crystal  symmetry  functional  result
YRuPtGe2  I-4m2  r2SCAN  energy above hull 29 meV/atom; cohesive energy 5.59 eV/atom; states at Fermi level 0.39 per eV per atom; unenhanced Sommerfeld coefficient 4.60 mJ/(mol K²); density 9.95 g/cm³; formation energy with spin-orbit coupling -0.813 eV/atom
Ti6GeSi2  P-62m  r2SCAN  energy above hull 25 meV/atom; cohesive energy 5.28 eV/atom; states at Fermi level 0.57 per eV per atom; unenhanced Sommerfeld coefficient 12.06 mJ/(mol K²); density 4.84 g/cm³
Pa2H2SeS2  R-3m  r2SCAN+rVV10  energy above hull 54 meV/atom; cohesive energy 5.25 eV/atom; states at Fermi level 0.59 per eV per atom; unenhanced Sommerfeld coefficient 9.80 mJ/(mol K²); density 7.57 g/cm³; formation energy with spin-orbit coupling -1.365 eV/atom
Rh5Ir  Cmmm  r2SCAN  energy above hull 4 meV/atom; cohesive energy 5.73 eV/atom; states at Fermi level 1.12 per eV per atom; unenhanced Sommerfeld coefficient 15.90 mJ/(mol K²); density 14.18 g/cm³; formation energy with spin-orbit coupling -0.019 eV/atom